Simulation summary

When rhombohedral Ba₄As₂HBr (space group R3̄m) ((0001) in-plane biaxial strain of +3%) is calculated with SevenNet-0 (machine-learned potential), the lowest optical phonon at the zone centre (negative if imaginary) is 33.41 cm⁻¹.

We ran r2SCAN on orthorhombic VMo₅ (space group Cmmm) and found that its bulk modulus is 262 GPa.

We ran r2SCAN + spin-orbit coupling on hole carriers in triclinic Cs₂LiNbS₄ (space group P1̄) and found that its highest power factor over relaxation time (300 K) is 17 ×10¹⁰ W/(m K² s) and its highest power factor over relaxation time (600 K) is 24 ×10¹⁰ W/(m K² s).

We ran HISS on tetragonal YMnFeGe₂ (space group I4̄m2) ((001) in-plane biaxial strain of +1.5%) and found that its density of states within about 0.2 eV of the Fermi level is 0.322 states/eV per atom, its spin polarisation near the Fermi level is -22.84 % and its largest spin moment on one atom is 3.792 μB.

We ran r2SCAN+rVV10 with HSE06 band edges on Tb on Tl's site in Rb3Tl2I5 (space group C2/m) (remark: further charges may be stable) and found that its emission width at 300 K (hole capture at charge +1) is 0.37 eV.

When Na2NpSe3 (space group C2/m) is calculated with r2SCAN+rVV10, the distance to the next valence band of its spin is 0.07 eV.

We ran r2SCAN on Li3NpO4 (space group I4/mmm) and found that its sizes of spin moments (with spin-orbit coupling, Np) is 1.59 μB.

We ran r2SCAN+U+rVV10 on orthorhombic Tl₂TiO₅ (space group Pnma) and found that its volume is 13.3 Å³ per atom.